Zr8Sc12CsB4S18 [Pmm2] by r2SCAN+rVV10 => total magnetic moment per formula unit 0.00 μB
Zr4Al3C6 [R3m] by DFT-PBE => net moment 0.00 μB per formula unit
ZnHfN2 [P3m1] by r2SCAN+rVV10 => magnetic moment per formula unit 0.00 μB
CaFeO3 (calcium iron oxide) [Pnma] by r2SCAN+U => net moment 4.0 μB/formula unit
Li2ZnTiO4 (lithium zinc titanium oxide) [I-4] by DFT-HSE06 => total magnetic moment per formula unit 0.00 μB
SiCl2 [Pnma] by r2SCAN+rVV10 => magnetic moment 0.00 μB/formula unit
BeHg2Br2Cl2 [C2] by r2SCAN+rVV10 => total spin moment 0.00 μB per formula unit
LaGa26As27 (lanthanum gallium arsenide) [F-43m] by r2SCANh => total spin moment 0.00 μB/formula unit
intermetallic NiZn5 [P-62m] by DFT-r2SCAN => net magnetic moment 0.00 μB per formula unit
Cd4OF6 [P42/nmc] by DFT-r2SCAN => total magnetic moment per formula unit 0.00 μB
intermetallic Ti3FePd12 [P4/mmm] by DFT-r2SCAN => net moment 0.00 μB per formula unit
Fe2SiO4 [I-42m] by DFT-PBE (remark: not the ground state) => total magnetic moment 8.00 μB per formula unit
SmPt2Si2 (samarium platinum silicide) [I4/mmm] by DFT-r2SCAN (remark: 4f moments left out) => magnetic moment per formula unit 0.00 μB
LiBaBO3 [P21/c] by DFT-r2SCAN => net magnetic moment 0.00 μB/formula unit
CoPtH2 (cobalt platinum hydride) [R-3m] by DFT-r2SCAN => total magnetic moment per formula unit 0.00 μB
intermetallic ZrFeCo4 [F-43m] by DFT (LDA) => net moment 6.85 μB per formula unit